Q: What does HSE06 give for the (110) surface of CoPdPt2 (P4/mmm) (5.7-Å-thick slab) (remark: doubtful: the run may have ended in a false, metastable or unconverged electronic or spin state)?
A: The net moment is 0.89 μB/atom.

Task: estimate the HSE06 result for BrNa3Te2 (R-3c).
Answer: calculated band gap 1.95 eV

Q: What does r²SCAN+rVV10 with HSE06 band edges give for Y3TaO7(110) covered by CaPtO3(010)?
A: The valence offset (film less substrate) is -0.768 eV and the conduction offset (film less substrate) is -2.72 eV.

Task: estimate the r2SCAN result for Sc3RhO6 (R-3).
Answer: hole mass (in the ab plane) 3.4 m_e and hole mass (along c) 4.8 m_e

Task: estimate the HSE06 result for a Hf-on-La antisite defect in pyrochlore lanthanum hafnate (Fd-3m).
Answer: transition level above valence band (+1/0) 5.00 eV, transition level below conduction band (+1/0) 0.98 eV, transition level above valence band (0/-2) 5.12 eV, transition level below conduction band (0/-2) 0.86 eV, transition level above valence band (-2/-3) 5.62 eV and transition level below conduction band (-2/-3) 0.36 eV

Task: estimate the r²SCAN+rVV10 result for Ga0.4Sn0.33In0.27O1.665 glass (remark: a learned potential made the glass; this method failed its lab check; its conductivities tend to be low).
Answer: Allen-Feldman thermal conductivity (600 K) 0.953 W/(m K)

Q: What does r2SCAN give for SrTiF6·2H2O (P2_1/c)?
A: The rms displacement at 298 K (Sr, a) is 0.118 Å, the rms displacement at 298 K (Sr, b) is 0.116 Å, the rms displacement at 298 K (Sr, c) is 0.113 Å, the rms displacement at 298 K (Ti, a) is 0.112 Å, the rms displacement at 298 K (Ti, b) is 0.105 Å and the rms displacement at 298 K (Ti, c) is 0.107 Å.

Q: What does r2SCAN give for Gd-155 Moessbauer spectrometry of gadolinium tungstate (Gd2W3O12) (C2/c)?
A: The isomer shift against a source in SmPd3 (Gd) is 0.58 mm/s, the quadrupole coupling (Gd) is -1.92 mm/s, the field gradient Vzz (Gd) is -4.36 ×10²¹ V/m² and the field gradient's asymmetry (Gd) is 0.38.

Q: What does HSE06 + SOC give for hole carriers in AsCuGa2Se2 (I-4m2)?
A: The highest power factor over relaxation time (with a coefficient of at least 100 microvolt per K, 300 K) is 8.0 ×10¹⁰ W/(m K² s).

Task: estimate the r²SCAN+D4 result for CuS4Ta2 (P3m1).
Answer: density 7.42 g/cm³, energy above competing phases 31 meV/atom and states at Fermi level 0.31 per eV per atom

Q: What does r2SCAN give for BaCu4Sb2 (R-3m)?
A: The interband ε2 (3 eV) is 13 and the interband ε2 (5 eV) is 7.6.

Q: What does TM give for In2Se (P-3m1) (-1% biaxial strain in the (11-20) plane)?
A: The density of states within about 0.2 eV of the Fermi level is 0.328 states/eV per atom and the mean Fermi velocity is 9.534 10⁵ m/s.

Q: What does r²SCAN+D3(BJ) give for a substitutional Ga impurity at the Be site in ordered BeCl1.5I0.5 (Cm) (1 of 12 replaced)?
A: The lattice constant a is 11.85 Å, the lattice constant b is 5.482 Å, the lattice constant c is 5.493 Å, the mean distance from the doped site to its 3 nearest neighbours is 2.459 Å and the change in volume per atom is 2.605 %.

Task: estimate the r2SCAN result for ordered Mg0.5Hg0.5O (R-3m).
Answer: density 8.00 g/cm³ and cohesive energy 3.65 eV/atom

Q: What does r2SCAN give for Sr2AgSi2 (C2/m)?
A: The mean interband ε2 from 800 to 2500 nm is 11.

Q: What does r2SCAN give for Ba3La2(CO3)5F2 (C2/m)?
A: The bulk over shear modulus is 2.19, the longitudinal sound speed is 4.99 km/s, the transverse sound speed is 2.66 km/s, the mean sound speed is 2.97 km/s, the Debye temperature is 372 K and the minimum lattice thermal conductivity is 1.0 W/(m K).

Q: What does r2SCAN give for ScSe in contact with 3C-SiC(110)?
A: The interface energy is 2.13 J/m².

Task: estimate the r²SCAN with HSE06 band edges result for a substitutional F impurity at the O site in double perovskite O6ScSr2Ta (P2_1/c) (at (0.2, 0.01, 0.26) on a 4e lattice site) (remark: further charges may be stable).
Answer: unpaired electrons (charge +1) 0.00 and unpaired electrons (charge 0) 1

Q: What does r2SCAN give for La2N7P3 (C2/c) (T = 600 K)?
A: The lattice thermal conductivity is 7.8 W/(m K), the isotopically pure lattice thermal conductivity is 7.8 W/(m K), the lattice thermal conductivity in 100 nm grains is 5.1 W/(m K), the lattice thermal diffusivity is 2.7 mm²/s, the isochoric heat capacity is 2.86 MJ/(m³ K) and the heat capacity weighted anharmonic linewidth percent of frequency is 1.8.

Q: What does r2SCAN give for CsSrCO3F (P-6m2)?
A: The lowest optical phonon at the zone centre (negative if imaginary) is 90.28 cm⁻¹, the mean electronic relative permittivity is 2.445, the long-wavelength refractive index (mean over directions) is 1.564 and the birefringence (extraordinary less ordinary index) is -0.098.

Q: What does r²SCAN+rVV10 give for C13H18N2OS (Cc)?
A: The gap slope with pressure is 7.3 meV/GPa, the calculated gap slope with log volume is -0.08 eV, the calculated least direct gap slope with log volume is 0.03 eV and the hydrostatic bulk modulus is 11.6 GPa.

Task: estimate the r²SCAN with HSE06 band edges result for a substitutional Si impurity at the B site in BCaGaO4 (Ccc2) (growth conditions giving the lowest defect formation energy).
Answer: formation energy with Fermi level in mid gap 0.66 eV

Task: estimate the WC result for BaCo2Ge2 (I4/mmm).
Answer: density of states within about 0.2 eV of the Fermi level 0.422 states/eV per atom

Task: estimate the r2SCAN result for Fe3Ga3Mn2 (Pmmm).
Answer: colour CIELAB (L*) 78, colour CIELAB (a*) -1, colour CIELAB (b*) 3 and colour CIELAB (C*) 4